Calculated properties

With r2SCAN+rVV10, for the best-conducting or the mean polarisation, we obtain for Li17Mg5Pd7Ge7Te4 (R3m) an energy of the lowest plasmon for the best-conducting or the mean polarisation of 1.99 eV.